Simulation summary

tetragonal CsRb2AsS4 (I-42m) by r2SCAN+rVV10 => minimum As–S interatomic distance 2.17 Å, minimum Rb–S interatomic distance 3.20 Å, minimum Cs–S interatomic distance 3.58 Å